Within r2SCAN+rVV10, CuS2 (space group No. 113) is found to have a crystal density of 3.91 g/cm³, an E_compound − E_competing phases of 59 meV atom⁻¹, a cohesive energy Ec of 3.58 eV atom⁻¹ and a D(EF) of 0.62 per eV per atom. Measurements on CuS2 (pyrite type, Pa-3) find a density of 4.24 g/cm³. Hg3(BO3)2 (space group No. 167) was studied in DFT-r2SCAN, where its crystal density equals 7.77 g/cm³, its E_compound − E_competing phases equals -21 meV atom⁻¹ and its cohesive energy Ec equals 4.22 eV atom⁻¹. Ce2Pt8Zn9 (space group No. 166) was studied in DFT-PBE, where its crystal density equals 12.88 g/cm³, its E_compound − E_competing phases equals 93 meV atom⁻¹, its cohesive energy Ec equals 3.87 eV atom⁻¹ and its D(EF) equals 0.78 per eV per atom. Within DFT-r2SCAN, Mg2Ru3PdSn2 (space group P-4m2) is found to have a crystal density of 9.19 g/cm³, a cohesive energy Ec of 4.41 eV atom⁻¹ and a D(EF) of 0.549 per eV per atom. Within optB86b-vdW, CuI (space group No. 164) is found to have a crystal density of 5.99 g/cm³ and an E_compound − E_competing phases of 19 meV atom⁻¹. Experimentally, CuI (cubic, F-43m) has a density of 5.62 g/cm³. Within r2SCAN+D4, LiYZrTe4 (space group P3m1) is found to have a crystal density of 5.59 g/cm³ and a D(EF) of 0.30 per eV per atom. FeRh4Al3 (space group No. 229) was studied in DFT-PBE, where its crystal density equals 8.43 g/cm³, its E_compound − E_competing phases equals -17 meV atom⁻¹, its cohesive energy Ec equals 5.61 eV atom⁻¹ and its D(EF) equals 0.40 per eV per atom. Within DFT-r2SCAN, SrNb2O3(PO4)2 (space group No. 5) (spin-restricted) is found to have a crystal density of 3.99 g/cm³ and a cohesive energy Ec of 6.13 eV atom⁻¹. Within r2SCAN+rVV10, SrGeOS2 (space group No. 19) is found to have a crystal density of 3.54 g/cm³, an E_compound − E_competing phases of -15 meV atom⁻¹ and a cohesive energy Ec of 4.75 eV atom⁻¹. Measurements on SrGeOS2 (orthorhombic) find a density of 3.51 g/cm³ (calculated from X-ray cell). Within DFT-r2SCAN, LiBH4 (space group No. 9) is found to have a crystal density of 0.73 g/cm³, an E_compound − E_competing phases of 19 meV atom⁻¹ and a cohesive energy Ec of 3.21 eV atom⁻¹. As measured, LiBH4 (Pnma) has a density of 0.666 g/cm³. Ni3Ga3Ge4 (space group I4mm) was studied in DFT-r2SCAN, where its crystal density equals 7.52 g/cm³, its E_compound − E_competing phases equals 167 meV atom⁻¹, its cohesive energy Ec equals 3.90 eV atom⁻¹ and its D(EF) equals 0.42 per eV per atom. Within DFT-r2SCAN, Li2PtSn (space group No. 216) is found to have a crystal density of 8.68 g/cm³, a cohesive energy Ec of 3.71 eV atom⁻¹ and a D(EF) of 0.32 per eV per atom. ZnMn2O4 (space group No. 141) was studied in r2SCAN+U+rVV10, where its crystal density equals 5.29 g/cm³ and its E_compound − E_competing phases equals -33 meV atom⁻¹. Experiment gives it a density of 5.2 g/cm³ (hetaerolite). TlI-type AgCl was studied in DFT-PBE, where its crystal density equals 5.55 g/cm³ and its cohesive energy Ec equals 2.39 eV atom⁻¹. As measured, AgCl (Fm-3m) has a cohesive energy of 533.3 kJ/mol (enthalpy of atomisation at 298 K). As measured, AgCl (face centered cubic, Fm-3m) has a density of 5.56 g/cm³. RbCd4Sb3 (space group No. 63) was studied in r2SCAN+rVV10, where its crystal density equals 6.04 g/cm³, its E_compound − E_competing phases equals -6 meV atom⁻¹, its cohesive energy Ec equals 2.07 eV atom⁻¹ and its D(EF) equals 0.00 per eV per atom. Within DFT-PBE, RbCrCl3 (space group No. 15) is found to have a crystal density of 2.85 g/cm³ and a cohesive energy Ec of 3.26 eV atom⁻¹.